Ag1 Ba2 La1 (space group P4mm, #99) was studied in r2SCAN meta-GGA, where its energy above hull equals 57 meV/atom, its cohesive energy equals 2.80 eV/atom, its states at Fermi level equals 0.85 per eV per atom, its unenhanced Sommerfeld coefficient equals 7.96 mJ/(mol K²) and its density equals 5.04 g/cm³.
BaY2Si2O7F2 (space group P-1) was studied in r2SCAN meta-GGA, where its vibrational entropy (50 K) equals 18 J/(mol K), its vibrational entropy (100 K) equals 69 J/(mol K), its vibrational entropy (200 K) equals 178 J/(mol K), its vibrational entropy (298 K) equals 269 J/(mol K), its vibrational entropy (600 K) equals 470 J/(mol K) and its vibrational entropy (1000 K) equals 638 J/(mol K).